We ran r2SCAN+rVV10 on In<sub>11</sub>Ac<sub>3</sub> [Immm, no. 71] and found that its conventional cell volume (28 atoms) is 787.4 Å³. We ran MACE-MPA-0 (machine-learned potential) on Ni<sub>3</sub>RuTiSi<sub>3</sub> [Amm2, no. 38] and found that its unit-cell volume (16 atoms) is 193.5 Å³. When Li2YInO4 [I-4m2] is calculated with SevenNet-l3i5 (machine-learned potential), the conventional cell volume (Z = 2) is 194.6 Å³. We ran GGA-PBEsol on CoLaC<sub>2</sub> [P4/nmm, no. 129] and found that its unit cell volume is 100.6 Å³ and its number of atoms in the cell is 8. When MgGaAlO<sub>4</sub> [R3m, no. 160] is calculated with MACE-MPA-0 (machine-learned potential), the unit cell volume (hexagonal axes) is 223.4 Å³, the number of atoms in the cell is 21 and the volume per atom is 10.64 Å³. When BaPbH6 [R-3m] is calculated with PET-OMat-S (machine-learned potential), the volume of the unit cell (hexagonal axes) is 339.4 Å³ and the number of atoms in the cell is 24. When K<sub>2</sub>SBr<sub>6</sub> [Fm-3m, no. 225] is calculated with r²SCAN, the conventional cell volume (Z = 4) is 1104 Å³ and the volume per atom is 30.66 Å³. We ran PET-MAD-S 1.6 (machine-learned potential) on Nb<sub>2</sub>TaTi [Fm-3m, no. 225] and found that its unit cell volume (16 atoms) is 286.4 Å³. When Ga<sub>2</sub>Fe<sub>3</sub>Mo<sub>3</sub>C<sub>2</sub> [P-4m2, no. 115] is calculated with MACE-MPA-0 (machine-learned potential), the unit cell volume is 123.6 Å³, the number of formula units Z is 1 and the volume per atom is 12.36 Å³. We ran PET-OMat-S (machine-learned potential) on RbCdCl<sub>3</sub> (rubidium cadmium chloride) [P6<sub>3</sub>/mmc, no. 194] and found that its unit cell volume (Z = 2) is 309.7 Å³. When Pb<sub>2</sub>SbI [R-3m, no. 166] is calculated with GGA-PBEsol, the volume of the conventional unit cell (hexagonal axes, Z = 3) is 416.7 Å³. We ran PET-OMat-S (machine-learned potential) on Au<sub>3</sub>Y [Pm-3m, no. 221] and found that its unit-cell volume (4 atoms) is 82.85 Å³. We ran r2SCAN+rVV10 on NiFe<sub>4</sub> [R-3m, no. 166] and found that its cell volume (hexagonal axes, 15 atoms) is 174.9 Å³. When PdPtGeSi [P2<sub>1</sub>/m, no. 11] is calculated with PET-OMat-S (machine-learned potential), the unit cell volume is 128.2 Å³ and the number of atoms in the cell is 8. We ran MACE-MPA-0 (machine-learned potential) on V<sub>2</sub>Hf<sub>2</sub>CN<sub>3</sub> [C2/m, no. 12] and found that its unit cell volume is 169.5 Å³, its number of atoms in the cell is 16 and its volume per atom is 10.59 Å³. When C<sub>8</sub>H<sub>10</sub>N<sub>8</sub>O<sub>2</sub> [P2<sub>1</sub>/c, no. 14] is calculated with r2SCAN+rVV10, the volume of the conventional unit cell is 506.8 Å³ and the number of formula units Z is 2.